Q: What does r2SCAN+U give for CoNa3O3 (P-1)?
A: The elastic shear modulus is 28.7 GPa, the E is 73.6 GPa, the Poisson's ratio σ is 0.28, the crystallographic density D_x is 3.07 g/cc, the incompressibility K is 56.3 GPa and the universal anisotropy index A^U is 0.24.

Task: estimate the DFT (r2SCAN) result for Rh4MgCa2P3 (P-4m2).
Answer: elastic shear modulus 55.6 GPa, E 147 GPa, Poisson's ratio σ 0.32, crystallographic density D_x 6.16 g/cc, incompressibility K 136 GPa and universal anisotropy index A^U 0.19

Q: What does DFT (r2SCAN) give for Y6CN2 (C2/m)?
A: The elastic shear modulus is 42 GPa and the E is 107 GPa.

Q: What does DFT (r2SCAN) give for CuNiSc4 (F-43m)?
A: The elastic shear modulus is 25.4 GPa, the E is 68.9 GPa, the Poisson's ratio σ is 0.36, the crystallographic density D_x is 4.41 g/cc, the incompressibility K is 80.6 GPa and the universal anisotropy index A^U is 0.08.

Task: estimate the DFT (r2SCAN) result for Hf2Co3Al (P63/mmc).
Answer: elastic shear modulus 74.0 GPa, E 192 GPa, Poisson's ratio σ 0.30, crystallographic density D_x 11.2 g/cc and incompressibility K 156 GPa

Task: estimate the DFT (r2SCAN) result for PtLa2Ge (Amm2).
Answer: elastic shear modulus 27 GPa and E 72 GPa

Q: What does DFT (r2SCAN) give for Ir3Ti3Ge2Si (P-62m)?
A: The elastic shear modulus is 103 GPa, the E is 268 GPa, the Poisson's ratio σ is 0.30, the crystallographic density D_x is 11.1 g/cc, the incompressibility K is 219 GPa and the universal anisotropy index A^U is 0.04.

Q: What does r2SCAN+rVV10 give for GeSe2 (P42/nmc)?
A: The elastic shear modulus is 16 GPa and the E is 40 GPa.
In experiments on GeSe2 (amorphous), the shear modulus is 10 GPa and the Young's modulus is 27.5 GPa.

Q: What does DFT (r2SCAN) give for CoFeMgP2 (I-4m2)?
A: The elastic shear modulus is 95.7 GPa, the E is 242 GPa, the Poisson's ratio σ is 0.26, the crystallographic density D_x is 5.32 g/cc, the incompressibility K is 170 GPa and the universal anisotropy index A^U is 0.23.

Q: What does r2SCAN+rVV10 give for Pb15KSe16 (Im-3m)?
A: The elastic shear modulus is 24 GPa and the E is 63 GPa.

Task: estimate the r2SCAN+U result for BaNi2(AsO4)2 (R-3).
Answer: elastic shear modulus 45.3 GPa, E 112 GPa, Poisson's ratio σ 0.23, crystallographic density D_x 5.26 g/cc, incompressibility K 56.5 GPa and universal anisotropy index A^U 1.3

Task: estimate the DFT (r2SCAN) result for Ir8Co (I4/mmm).
Answer: elastic shear modulus 214 GPa, E 532 GPa, Poisson's ratio σ 0.25, crystallographic density D_x 21.2 g/cc, incompressibility K 350 GPa and universal anisotropy index A^U 0.18

Q: What does DFT (r2SCAN) give for Pt2RhMg3Y3 (P-62m)?
A: The elastic shear modulus is 29.0 GPa, the E is 78.5 GPa, the Poisson's ratio σ is 0.35, the crystallographic density D_x is 7.29 g/cc, the incompressibility K is 89.2 GPa and the universal anisotropy index A^U is 0.26.

Task: estimate the DFT (r2SCAN) result for GaAg8 (I4/mmm).
Answer: elastic shear modulus 26.8 GPa, E 73.8 GPa, Poisson's ratio σ 0.38, crystallographic density D_x 10 g/cc, incompressibility K 102 GPa and universal anisotropy index A^U 2.0

Task: estimate the DFT (r2SCAN) result for Zn4B6O13 (I-43m).
Answer: elastic shear modulus 95 GPa and E 247 GPa

Task: estimate the DFT (r2SCAN) result for Sc3P2S (P-3m1).
Answer: elastic shear modulus 72.3 GPa, E 175 GPa, Poisson's ratio σ 0.21, crystallographic density D_x 3.43 g/cc, incompressibility K 101 GPa and universal anisotropy index A^U 0.25